Simulation summary

compound  space group  case  functional  mean width of the phonons, as a share of their frequency, at 300 K by the Boltzmann equation in HSE06 [%]  share of the lattice thermal conductivity that is tunnelling between modes at 300 K by the Boltzmann equation in HSE06 [%]
chromium antimonate (CrSbO4)  Cmmm, #65  temperature: 300  Boltzmann equation in the hybrid HSE06  0.58  0.29